crystal, symmetry, system, method, cleavage energy [J/m2]
InGaS2, P63mc, "sheet, 2 layers", rev-vdW-DF2, 0.27
AgCrO3F, C2/m, "2D slab, 1 layer", HSE06+D3, 0.33
PtInF6, C2/m, "2D slab, 2 layers", r2SCAN+D3(BJ), 0.27